crystal	space group	method	remark	formation energy referenced to the F-43m phases of HfCu4Zn and HfMn4Zn [meV/atom]
HfMn2Cu2Zn	Imm2, #44	LAK	doubtful: it includes the strain energy of another functional's geometry	134.7